DFT results

At the DFT (r2SCAN) level, TiVFe2 [Fm-3m] shows an electronic DOS at the Fermi energy of 0.65 per eV per atom.

At the r2SCAN+U shifted to the HSE06 gap level, Li2UMoO6 [P1] shows a calculated absorption onset energy minus bandgap of 0.14 eV, an energy at which direct absorption first reaches 10 per micrometre of 2.10 eV, a 589 nm absorption coefficient due to k-conserving transitions of 11 per μm and a theoretical maximum power conversion efficiency of a 0.5 μm thick solar cell from direct absorption of 26.6 %.

At the DFT (r2SCAN) level, CsLaS2 [R3m] shows a calculated band gap of 3.02 eV.

At the DFT (r2SCAN) level, TaCoAu2 [P4mm] shows a calculated band gap with SOC of 0.00 eV.